Calculated properties

Ca₆FeN₅(112̄2) slab in P6₃/mcm, no. 193, top layer N (out of Ca₂N), then N, half a layer of Fe, Ca, 2 Ca, 2 Ca (out of Ca₂N) and N
functional: r²SCAN
surface energy σ: 1.1 J/m^2

amorphous germanium-sulfur (35 at.% Ge and 65 at.% S)
functional: r2SCAN+rVV10
remark: a learned potential made the glass
high-frequency relative permittivity (ε∞): 4.78
static dielectric constant κ: 7.24

lithium oxalate in P2₁/c, no. 14, electron carriers
functional: r2SCAN with spin–orbit coupling
peak thermoelectric power factor per relaxation time at 300 K: 13 ×10¹⁰ W/(m K² s)
peak thermoelectric power factor per relaxation time at 600 K: 22 ×10¹⁰ W/(m K² s)
peak thermoelectric power factor per relaxation time at 900 K: 27 ×10¹⁰ W/(m K² s)

MgTeO₄ in P2/c, no. 13, C dopant on an O site (CO), Wyckoff site 4g, x = 0.28, y = 0.4, z = 0.07
functional: r2SCAN with HSE06 band edges
ZPL for capture of a valence-band hole (initial charge state 0): 2.33 eV
reorganisation energy λ for hole capture by a centre of charge 0: 0.89 eV
⟨ħω⟩ (h⁺ capture, initial q = 0): 56 meV
lower limit of the Huang-Rhys parameter for hole capture at q = 0: 15.8
classical activation energy for non-radiative capture of a hole by the defect with charge 0: 0.59 eV
luminescence band maximum for radiative capture of a hole by the defect with charge 0: 1.45 eV